With r2SCAN+rVV10, we obtain for ScAlN2(100) (Pmc21) [wurtzite (11-20)] deposited on Sb2AsS2(20-1) (C2/m) a work of separation (WoS) of 1.02 J/m^2, a minimum distance across the interface d_min of 2.12 Å and a dipole-induced potential shift at the interface of -1.64 eV.
With r2SCAN+rVV10, we obtain for YGe3(010) (Cmcm) deposited on TaB2(10-12) (P6/mmm) a work of separation (WoS) of 3.64 J/m^2, a minimum distance across the interface d_min of 2.22 Å and a contact potential difference (CPD) of 0.93 eV.
With r2SCAN+rVV10, we obtain for NdNbO4(010) (C2/c) deposited on Si(110) (Fd-3m), coincidence cell 3 a work of separation (WoS) of 0.976 J/m^2, a minimum distance across the interface d_min of 1.73 Å and a dipole-induced potential shift at the interface of -1.25 eV.
Calculations on FeCo(110) (Pm-3m) deposited on RbLuS2(10-14) (R-3m) with r2SCAN+rVV10 (remark: this method failed a lab check: work of separation) yield a work of separation (WoS) of 1.31 J/m^2.
Calculations on BaF2(110) (Fm-3m) deposited on Te(10-10) (P3121) with r2SCAN+rVV10 yield a work of separation (WoS) of 0.378 J/m^2, a minimum distance across the interface d_min of 2.99 Å and a dipole-induced potential shift at the interface of -1.13 eV.
Calculations on PbTiO3(100) (P4mm) deposited on Sb2Se3(100) (Pnma) with r2SCAN+rVV10 yield a work of separation (WoS) of 0.40 J/m^2, a minimum distance across the interface d_min of 2.69 Å and a dipole-induced potential shift at the interface of 0.33 eV.
Calculations on Im-3m Mo(110) on Fddd TiGe2(010), fit 3 with r2SCAN+rVV10 yield a work of separation (WoS) of 3.50 J/m^2, a minimum distance across the interface d_min of 2.47 Å and a contact potential difference (CPD) of 0.201 eV.
With r2SCAN+rVV10, we obtain for AgAlS2(110) (I-42d) deposited on Si(110) (Fd-3m), coincidence cell 2 an interfacial separation energy per unit area of 1.57 J/m^2, a closest atomic contact across the interface of 2.18 Å and a dipole-induced energy shift at the interface of -0.26 eV.
Calculations on ZrN(001) covered by RuAl(110) with r2SCAN+rVV10 yield an interfacial cleavage energy of 2.96 J/m^2, a work of adhesion (capped at twice the metal surface energy) of 2.96 J/m^2, a contact angle (CA) of 84 degrees and an interface distance d_int of 2.41 Å.
With r2SCAN+rVV10, we obtain for RuO2(101) (P42/mnm) deposited on MoSe2(0001) (P63/mmc) (remark: this method failed a lab check: work of separation) a work of separation (WoS) of 0.37 J/m^2.
With r2SCAN+rVV10, we obtain for Pnma Pt2Ge3(100) on Fm-3m Ag(110) a work of separation (WoS) of 2.12 J/m^2, a minimum distance across the interface d_min of 2.60 Å and a contact potential difference (CPD) of 0.467 eV.
Calculations on F-43m BAs(110) on Pnma SrCaSi(001) with r2SCAN+rVV10 yield a work of separation (WoS) of 0.99 J/m^2, a minimum distance across the interface d_min of 2.23 Å and a dipole-induced potential shift at the interface of 2.47 eV.
Calculations on AlN(10-10) (P63mc) deposited on AlGaN2(010) (Pmc21) [wurtzite (10-10)] with r2SCAN+rVV10 yield a work of separation (WoS) of 4.61 J/m^2, a minimum distance across the interface d_min of 1.89 Å and a dipole-induced potential shift at the interface of -0.39 eV.
With r2SCAN+rVV10, we obtain for NbSe2(0001) (P63/mmc) deposited on Bi2Se3(0001) (R-3m) (remark: this method failed a lab check: work of separation) a work of separation (WoS) of 0.284 J/m^2.
Calculations on P63/mmc Tm(0001) on R-3m RbHoO2(0001) with r2SCAN+rVV10 (remark: this method failed a lab check: work of separation) yield a work of separation (WoS) of 0.31 J/m^2.
Calculations on Sr2Ta2O7(010) (Cmcm) deposited on ZnSe(110) (F-43m) with r2SCAN+rVV10 yield a work of separation (WoS) of 0.786 J/m^2, a minimum distance across the interface d_min of 2.08 Å and a dipole-induced potential shift at the interface of -1.38 eV.